Computed values

According to DFT (r2SCAN), half-Heusler SnPdTi has a unit cell volume (Z = 4) of 235.2 Å³ and a volume per atom of 19.60 Å³.
At the DFT (r2SCAN) level, the Ni-Pt-Cu compound Ni₁₂Pt₃Cu (space group P4/mmm) shows a volume of the unit cell of 185.4 Å³ and a number of atoms in the cell of 16.